Calculated properties

formula  symmetry  system  method  remark  result  expt.
VCoGe2  P4/nmm, No. 129  (001) plane strained biaxially by +0.5%  DFT-HSE06  -  volume 13.3 Å³/atom  -
C5H11N  P2_1/c, No. 14  -  r²SCAN+rVV10 shifted to the HSE06 gap  -  refractive index at long wavelengths 1.59; electronic permittivity 2.54; refractive index at 589 nm 1.61; birefringence at long wavelengths 0.016; birefringence at 589 nm 0.017; Abbe number 63  -
film of ZrO2(100) (Pca2_1) on TaC(100) (Fm-3m)  -  -  r²SCAN+rVV10  this method missed its lab check  static permittivity of the film along the normal 21.1  -
Sr2PdGa3Ge4  P-4m2, No. 115  -  DFT-r2SCAN  -  permittivity at 633 nm (ε1) -0.43; permittivity at 633 nm (ε2) 21  -
D019 LaAl3  -  -  MS2  -  lattice constant a 6.648 Å; lattice constant c 4.578 Å  a = 6.662, c = 4.609 Å (hexagonal, Mg3Cd type)
Nb2WSe4S2  R3m, No. 160  -  r²SCAN+rVV10  -  formation energy -0.92 eV/atom  -
MnPt12Sn3  P4/mmm, No. 123  -  DFT-r2SCAN  -  electrons per atom (filled shells, Mn 3d) 5.4; band centre from the Fermi level (filled shells, Mn 3d) -2.77 eV; electrons per atom (filled shells, Pt 5d) 9.0; band centre from the Fermi level (filled shells, Pt 5d) -3.37 eV; electrons per atom (filled shells, Sn 5s) 1.4; band centre from the Fermi level (filled shells, Sn 5s) -8.07 eV  -
C12H8CuN4O2  P2_1, No. 4  -  r²SCAN+rVV10 shifted to the HSE06 gap  -  refractive index at 589 nm (along b) 1.73; refractive index at 589 nm (at 52° from a) 1.74; refractive index at 589 nm (at 32° from c) 2.03  -
Rb3Y3TiSe8  R-3m, No. 166  -  r²SCAN+rVV10  -  electron density of states mass 2.2 m_e; effective density of conduction states at 300 K 8.3e+19 per cm³; distance to the next conduction band 0.05 eV; hole mass 0.68 m_e; hole density of states mass 1.6 m_e; effective density of valence states at 300 K 5.2e+19 per cm³  -
CuRuO3  Im-3  -  DFT-r2SCAN  -  nearest neighbours (Cu–O) 1.90 Å; nearest neighbours (Ru–O) 1.98 Å  -
Sc2CuSi  Amm2, No. 38  -  DFT-r2SCAN  -  plasma frequency 2.65 eV; rms Fermi velocity 3.35 ×10⁵ m/s; resistivity times mean free path 24.6 ×10⁻¹⁶ Ω m²; lowest plasma frequency 1.87 eV; highest plasma frequency 3.68 eV; resistivity times mean free path along best axis 13.7 ×10⁻¹⁶ Ω m²  -
CaAuGa2Al  Imm2, No. 44  -  DFT-r2SCAN  -  states at Fermi level with spin-orbit coupling 0.31 per eV per atom  -